{"compound": "potassium lithium titanium sulfide KLi₃TiS₄", "space_group": "P-43m", "method": "HSEsol", "theoretical smallest direct band-gap energy E_g,dir [eV]": 4.17, "D_calc [g/cm3]": 1.76, "E_compound − E_competing phases [meV atom⁻¹]": 22}
{"compound": "C₁₆H₁₆N₂OS", "space_group": "P-1", "method": "r²SCAN+rVV10", "theoretical smallest direct band-gap energy E_g,dir [eV]": 2.63}
{"compound": "Cs2TlCd2Br7", "space_group": "I4/mmm", "method": "HSE06 hybrid DFT", "theoretical smallest direct band-gap energy E_g,dir [eV]": 3.26, "theoretical band gap including spin-orbit coupling [eV]": 2.64, "theoretical direct band gap with SOC [eV]": 3.09}
{"compound": "MgCd2S3", "space_group": "Cmc21", "method": "HSE06 hybrid DFT", "theoretical smallest direct band-gap energy E_g,dir [eV]": 2.93, "theoretical band gap including spin-orbit coupling [eV]": 2.91, "D_calc [g/cm3]": 3.90, "E_compound − E_competing phases [meV atom⁻¹]": 5}